First-principles data

We ran r²SCAN on La2Ni2Ir in Immm and found that its energy above hull is 29 meV/atom, its cohesive energy is 5.33 eV/atom, its states at Fermi level is 0.91 per eV per atom, its unenhanced Sommerfeld coefficient is 10.75 mJ/(mol K²), its density is 9.91 g/cm³ and its formation energy with spin-orbit coupling is -0.465 eV/atom.

We ran r²SCAN on Y4MgRh3O12 in P-1 and found that its energy above hull is 10 meV/atom, its cohesive energy is 6.06 eV/atom, its states at Fermi level is 0.35 per eV per atom, its unenhanced Sommerfeld coefficient is 16.4 mJ/(mol K²) and its density is 6.44 g/cm³.

When NbMnSi in P-62m is calculated with r²SCAN, the energy above hull is 11 meV/atom, the cohesive energy is 5.38 eV/atom, the states at Fermi level is 0.56 per eV per atom, the unenhanced Sommerfeld coefficient is 3.93 mJ/(mol K²) and the density is 6.78 g/cm³.

We ran r²SCAN on Co5PdS8 in F-43m and found that its energy above hull is 27 meV/atom, its cohesive energy is 4.16 eV/atom, its states at Fermi level is 0.35 per eV per atom, its unenhanced Sommerfeld coefficient is 11.5 mJ/(mol K²) and its density is 5.12 g/cm³.

When Zr2CoCuSn2 in P3m1 is calculated with r²SCAN, the energy above hull is 0.0 meV/atom, the cohesive energy is 4.89 eV/atom, the states at Fermi level is 0.08 per eV per atom, the unenhanced Sommerfeld coefficient is 1.08 mJ/(mol K²), the density is 8.04 g/cm³ and the formation energy with spin-orbit coupling is -0.466 eV/atom.

We ran r²SCAN on NiAl2 in I4/mcm and found that its energy above hull is 70 meV/atom, its cohesive energy is 4.41 eV/atom, its states at Fermi level is 0.35 per eV per atom, its unenhanced Sommerfeld coefficient is 2.46 mJ/(mol K²) and its density is 4.59 g/cm³.

We ran r2SCAN+rVV10 on Ba2YTe3 in C2/m and found that its energy above hull is 42 meV/atom, its cohesive energy is 4.61 eV/atom, its states at Fermi level is 0.36 per eV per atom, its unenhanced Sommerfeld coefficient is 5.16 mJ/(mol K²), its density is 5.55 g/cm³ and its formation energy with spin-orbit coupling is -1.885 eV/atom.

When BaSr2Au in R3m is calculated with r²SCAN, the energy above hull is 23 meV/atom, the cohesive energy is 2.69 eV/atom, the states at Fermi level is 0.12 per eV per atom, the unenhanced Sommerfeld coefficient is 1.12 mJ/(mol K²) and the density is 4.36 g/cm³.

When PdCu2Sn4 in R-3m is calculated with r²SCAN, the energy above hull is 48 meV/atom, the cohesive energy is 3.66 eV/atom, the states at Fermi level is 0.35 per eV per atom, the unenhanced Sommerfeld coefficient is 5.74 mJ/(mol K²), the density is 8.24 g/cm³ and the formation energy with spin-orbit coupling is -0.093 eV/atom.

We ran r²SCAN on Y2Pd15Ag2 in R-3m and found that its energy above hull is 67 meV/atom, its cohesive energy is 4.30 eV/atom, its states at Fermi level is 0.95 per eV per atom, its unenhanced Sommerfeld coefficient is 42.8 mJ/(mol K²) and its density is 10.28 g/cm³.

We ran r2SCAN+rVV10 on Cs2Hg2SnBr4 in I4/mmm and found that its energy above hull is 27 meV/atom, its cohesive energy is 2.57 eV/atom, its states at Fermi level is 0.03 per eV per atom, its unenhanced Sommerfeld coefficient is 0.63 mJ/(mol K²), its density is 5.85 g/cm³ and its formation energy with spin-orbit coupling is -1.172 eV/atom.

When Sc8Fe2Zn in Imm2 is calculated with r²SCAN, the energy above hull is 79 meV/atom, the cohesive energy is 3.96 eV/atom, the states at Fermi level is 0.65 per eV per atom, the unenhanced Sommerfeld coefficient is 16.7 mJ/(mol K²) and the density is 3.94 g/cm³.